compound & symmetry & theory & remark & result \\
\hline
NiAuIn2 & P-3m1 & DFT (PBEsol) & - & volume of the conventional unit cell 77.24 Å³; number of atoms in the cell 4 \\
LiMnAs & P4/nmm, tetragonal & DFT (r2SCAN) & - & volume of the conventional unit cell (Z = 2) 109.0 Å³ \\
SnSi3C4 & P-43m & DFT (PBEsol) & - & volume of the conventional unit cell (8 atoms) 94.06 Å³; volume per atom 11.76 Å³ \\
Co8NiPt2 & Cm, monoclinic & DFT (r2SCAN) & - & volume of the conventional unit cell (22 atoms) 257.7 Å³; volume per atom 11.71 Å³ \\
Ta2Hf2C3 & C2/m, monoclinic & DFT (PBEsol) & - & volume of the conventional unit cell 181.4 Å³; number of formula units Z 2 \\
beta-TaNO & - & DFT-LDA & - & volume of the conventional unit cell (Z = 4) 124.4 Å³ \\
KTaN2 & R-3m & DFT (PBE) & - & volume of the conventional unit cell (hexagonal axes) 166.9 Å³; number of atoms in the cell 12 \\
Pb2BrF3 & C2/m, monoclinic & DFT (r2SCAN) & - & volume of the conventional unit cell (24 atoms) 492.2 Å³ \\
epsilon-Fe3N & - & DFT (r2SCAN) & doubtful & volume of the conventional unit cell (Z = 2) 81.35 Å³; volume per atom 10.17 Å³ \\
MgLa2TiO6 & R-3, rhombohedral & PET-OMat-S (machine-learned potential) & - & volume of the conventional unit cell (hexagonal axes, Z = 3) 372.6 Å³ \\
BaPdZn2 & Cmcm, orthorhombic & DFT (r2SCAN) & - & volume of the conventional unit cell 374.6 Å³; number of formula units Z 4; volume per atom 23.41 Å³ \\
Sr4H4BrCl3 & I4mm, tetragonal & DFT (PBE) & - & volume of the conventional unit cell (Z = 2) 493.7 Å³ \\
CdSe & R3m, rhombohedral & r²SCAN+rVV10 & - & volume of the conventional unit cell (hexagonal axes) 513.7 Å³; number of formula units Z 9 \\
NaLaSn2(P2S6)2 & P1, triclinic & SCAN & - & volume of the conventional unit cell 464.6 Å³; number of formula units Z 1 \\
CsMgTeBr & P-42m, tetragonal & r²SCAN+rVV10 & - & volume of the conventional unit cell (16 atoms) 605.9 Å³ \\
MnSe2O5 & C2/c, monoclinic & MACE-MPA-0 (machine-learned potential) & - & volume of the conventional unit cell (Z = 4) 479.6 Å³ \\
RbNa2As & Pmmn, orthorhombic & HSEsol & - & volume of the conventional unit cell 247.5 Å³; number of atoms in the cell 8 \\
Pb2Cd3S4Se & Imm2, orthorhombic & DFT (PBE) & - & volume of the conventional unit cell (20 atoms) 618.4 Å³ \\
FeCr2Se4 & C2/m & r²SCAN+rVV10 & - & volume of the conventional unit cell 266.8 Å³; number of formula units Z 2; volume per atom 19.06 Å³ \\
CuZnN & F-43m & DFT (r2SCAN) & - & volume of the conventional unit cell (Z = 4) 130.9 Å³ \\
LaRhPdSbAs & P4/nmm & DFT (PBEsol) & - & volume of the conventional unit cell (Z = 2) 201.2 Å³ \\
WPt2S2Se4 & P3m1, trigonal & r²SCAN+rVV10 & - & volume of the conventional unit cell 187.1 Å³; number of atoms in the cell 9 \\
In2GaAlO6 & P1, triclinic & MACE-MPA-0 (machine-learned potential) & - & volume of the conventional unit cell 120.1 Å³; number of formula units Z 1 \\
NiCu2Al3 & Cmmm, orthorhombic & MACE-MPA-0 (machine-learned potential) & - & volume of the conventional unit cell (Z = 2) 152.3 Å³; volume per atom 12.69 Å³ \\